First-principles data

compound & space group & system & functional & remark & result & observed \\
\hline
Mn$_{3}$Fe$_{2}$ & No. 166 & - & DFT (r2SCAN) & - & volumetric mass density 6.80 g/cm3; energy relative to competing phases 157 meV atom⁻¹; cohesive energy (E$_{coh}$) 3.65 eV/atom; electronic density of states at the Fermi level N(E$_{F}$) 0.74 per eV per atom & - \\
Na2CdCl2Br2 & I4/mmm & - & WC & - & lowest Γ-point phonon frequency excluding acoustic modes (imaginary reported as negative) -73.71 cm⁻¹ & - \\
Al$_{9}$NiPt$_{5}$ & No. 146 & - & DFT (r2SCAN) & - & ΔH$_{f}$ -1.00 eV/atom & - \\
MgHg4Te5 & P3m1 & - & r2SCAN+rVV10 & - & B$_{0}$ 42 GPa & - \\
Ta$_{2}$Ge & No. 140 & - & DFT (r2SCAN) & - & ε$_{1}$ at 633 nm 7.9; imaginary part of the dielectric function at 633 nm 22 & - \\
Mg3BeTe4 & P-43m & - & hybrid DFT (HSE06) & - & lowest Γ-point phonon frequency excluding acoustic modes (imaginary reported as negative) 60.18 cm⁻¹ & - \\
Tl$_{2}$MnF$_{5}$ & No. 123 & - & LDA+U & - & maximum site-projected spin moment 3.731 μ_B & - \\
Ce$_{3}$Pb$_{2}$Sn$_{5}$ & No. 65 & - & DFT (r2SCAN) & - & bare plasma frequency ω$_{pl}$ 3.43 eV; √⟨v_F²⟩ 4.67 ×10⁵ m/s; product of electrical resistivity ρ and carrier mean free path λ 22.0 ×10⁻¹⁶ Ω m²; smallest intraband plasma frequency 2.83 eV; highest plasma frequency ω$_{p}$ in any direction 3.90 eV; figure of merit ρλ along the optimal transport axis 18.2 ×10⁻¹⁶ Ω m² & - \\
VTe$_{2}$H & No. 160 & 2D slab, 1-layer slab & HSE06+BSE & - & binding energy of the lowest Q = 0 exciton 0.430 eV; energy of the first bright exciton 1.456 eV & - \\
Ba$_{2}$Zn$_{4}$SnSi$_{3}$ & No. 99 & - & DFT (r2SCAN) & - & ΔH$_{f}$ -0.36 eV/atom & - \\
amorphous Sn$_{0.67}$Zr$_{0.2}$Ga$_{0.08}$W$_{0.05}$O$_{x}$ & - & - & r2SCAN with HSE06's shift & a learned potential made the glass & theoretical Tauc-plot optical bandgap 3.327 eV; refractive index at 633 nm 2.084 & - \\
Y$_{2}$RhSn$_{2}$ & No. 12 & - & DFT (r2SCAN) & - & occupation n_5p per Sn atom 2.9; Sn 5p-band center vs. E$_{F}$ (occupied states) -2.67 eV & - \\
CrSn$_{2}$F$_{6}$ & No. 2 & - & r2SCAN+U+rVV10 & - & occupation n_2p per F atom 5.6; centre of gravity of the occupied F 2p states with respect to the top of the valence band -4.72 eV & - \\
Li$_{3}$Mg$_{2}$ReO$_{6}$ & No. 12 & - & DFT (r2SCAN) & - & E_above_hull 47 meV atom⁻¹; cohesive energy (E$_{coh}$) 5.04 eV/atom; volumetric mass density 5.27 g/cm3; energy of formation including the spin-orbit interaction -2.313 eV/atom & - \\
YMgCuAg & No. 216 & - & DFT (r2SCAN) & - & R at λ = 450 nm 32 %; R at λ = 550 nm 52 %; R at λ = 633 nm 71 %; R at λ = 650 nm 73 % & - \\
K$_{8}$ZnTl$_{10}$ & No. 126 & - & DFT (r2SCAN) & - & occupation n_3p per K atom 6.0; centre of gravity of the occupied K 3p states with respect to the top of the valence band -15.48 eV; occupation n_3d per Zn atom 9.9; centre of gravity of the occupied Zn 3d states with respect to the top of the valence band -7.29 eV; occupation n_6s per Tl atom 1.6; centre of gravity of the occupied Tl 6s states with respect to the top of the valence band -5.70 eV & - \\
wurtzite GaN & P63mc & F on N's site next to Mn on Ga's site & DFT (r2SCAN) & - & (1+/2+) defect level above the top of the valence band 0.54 eV; (1−/1+) defect level above the top of the valence band 2.45 eV & - \\
pyrite-type CdS$_{2}$ & No. 205 & - & DFT (r2SCAN) & - & principal component of the electric field gradient at the cadmium site 0.86 ×10²¹ V/m²; cadmium electric field gradient (EFG) asymmetry parameter 0.00; principal component of the electric field gradient at the sulfur site 24.0 ×10²¹ V/m²; sulfur electric field gradient (EFG) asymmetry parameter 0.00; modulus of the sulfur nuclear quadrupole coupling e²Qq/h 40.3 MHz; highest NQR transition frequency for S 20.2 MHz & - \\
PrNi$_{5}$ & No. 191 & - & BEEF-vdW & - & ΔH$_{f}$ -0.28 eV/atom & formation enthalpy -161 kJ/mol (298 K, uses interpolated dissolution enthalpy for Pr, aluminium solution calorimetry) \\
Y$_{12}$Co$_{6}$Ga & No. 204 & - & DFT (r2SCAN) & - & mean atoms-in-molecules (AIM) charge on Y 1.24 e; mean atoms-in-molecules (AIM) charge on Co -1.83 e; mean atoms-in-molecules (AIM) charge on Ga -2.44 e & - \\
NiW$_{5}$Mo$_{2}$S$_{14}$ & No. 1 & - & r2SCAN+rVV10 & - & modulus of rigidity (G) 49 GPa; tensile modulus 123 GPa & - \\
wurtzite-stannite Cu$_{2}$HgSiS$_{4}$ & - & neutral mercury vacancy, Hg-rich & DFT (r2SCAN) & - & E$_{f}$ 0.76 eV & - \\
Sr$_{10}$Si$_{10}$O & No. 71 & - & DFT (r2SCAN) & - & temperature coefficient of resistivity at room temperature 0.35 % per K; resistivity ρ at T = 77 K 83 μΩ-cm; electrical resistivity ρ at room temperature of a 8 nm wire oriented along the most favourable of the three axes 220 μΩ-cm; electronic mean free path λ at room temperature weighted by contribution to the current 1.8 nm; Drude relaxation time at room temperature 4.6 fs; carrier thermal conductivity at room temperature according to the Wiedemann–Franz law 1.9 W/(m·K) & - \\
YRh2Al9 & I41/amd & - & DFT (r2SCAN) & - & cell volume per atom 16.3 Å3/atom & - \\
CuV$_{4}$O$_{11}$ & No. 8 & - & hybrid DFT (HSE06) & - & theoretical min. direct gap 2.98 eV; volumetric mass density 3.84 g/cm3; energy relative to competing phases 60 meV atom⁻¹ & - \\
HfZr$_{2}$NiAu$_{2}$Al$_{3}$ & No. 38 & - & DFT (r2SCAN) & - & DOS at E$_{F}$ with SOC 0.36 per eV per atom & - \\
tetragonal SrSnO$_{3}$ & - & P = 6 GPa & hybrid DFT (HSE06) & - & threshold energy for strong absorption (10 per micrometer) 5.635 eV; reflectivity R(λ = 589 nm) 9.226 %; refractive index at 589 nm 1.873; optical extinction coefficient at a wavelength of 589 nm 0.000; refractive index at 193 nm 2.092; optical extinction coefficient at a wavelength of 193 nm 0.216 & - \\
Ba$_{2}$Ag$_{2}$SeS$_{2}$ & No. 12 & - & r2SCAN+rVV10 & - & elastic constant C$_{44}$ 9.8 GPa; elastic constant C$_{55}$ 19.2 GPa; elastic constant C$_{66}$ 27.7 GPa; elastic constant C$_{15}$ -0.6 GPa; elastic constant C$_{25}$ 3.7 GPa; elastic constant C$_{35}$ -6.4 GPa & - \\
YTi2Ga2 & I4/mmm & - & DFT (r2SCAN) & - & unscreened free-carrier plasma energy ħω_p 3.29 eV; minimum unscreened ħω_p over polarizations 2.85 eV; energy of the lowest plasmon mode 14.96 eV; α$_{s}$ (opaque sample) 46 %; luminous transmittance of a 10 nm thick film 32 %; spectral width of the indefinite-permittivity range 0.00 eV & - \\
Ca5CdSe6 & C2/m & - & r2SCAN+rVV10 & - & mean atoms-in-molecules (AIM) charge on Ca 1.50 e; mean atoms-in-molecules (AIM) charge on Cd 0.94 e; mean atoms-in-molecules (AIM) charge on Se -1.40 e & - \\
SrTiInSi2 & Pmn21 & - & DFT (r2SCAN) & - & net spin moment 0.00 Bohr magnetons per atom & - \\
Sr$_{3}$CoNbN$_{4}$ & No. 2 & - & DFT (r2SCAN) & - & cell volume per atom 19.7 Å3/atom & - \\